DFT results

Crystal	Symmetry	Case	Theory	Result
Cu<sub>2</sub>GeMgO<sub>4</sub>	P2/c, no. 13	-	r²SCAN	crystallographic density D<sub>x</sub> 5.49 g cm⁻³; energy above the convex hull of competing phases 11 meV per atom; atomization energy per atom 4.74 eV atom⁻¹
BaCaTe<sub>4</sub>	P4/nbm, no. 125	As<sub>Te</sub> defect, in the growth environment that most promotes this defect	r2SCAN+rVV10 with HSE06 band edges	formation energy in the 0 charge state with the Fermi level at the valence band maximum 1.19 eV; formation energy in the -1 charge state with the Fermi level at the valence band maximum 1.22 eV
C<sub>14</sub>H<sub>12</sub>Br<sub>4</sub>Hg<sub>2</sub>N<sub>4</sub>	P-1, no. 2	-	r2SCAN+rVV10	formation energy from the elements -0.06 eV atom⁻¹
MgCd2S2Se	Cm	-	SevenNet-0 (machine-learned potential)	G<sub>H</sub> 13.87 GPa; VRH Young's modulus 38.00 GPa; Voigt-Reuss-Hill Poisson ratio ν<sub>VRH</sub> 0.370; longitudinal acoustic velocity (polycrystalline average) 4.036 km s⁻¹; speed of sound (shear waves, polycrystal) 1.835 km s⁻¹; Debye temperature from elastic constants 207.0 K